Mn₂AlSi [I4/mmm], (100)-layered antiferromagnetic order
functional: r²SCAN-L
remark: doubtful: it includes the strain energy of another functional's geometry
E − E_FM (FM-initialized reference): 94.64 meV per Mn atom